Simulation summary

GaCrMoTe4 (Cm, monoclinic) by r²SCAN+rVV10 => conventional cell volume 3273 Å³, number of formula units Z 18
TaZrN2 (P-6m2, hexagonal) by PBE => conventional cell volume (4 atoms) 45.38 Å³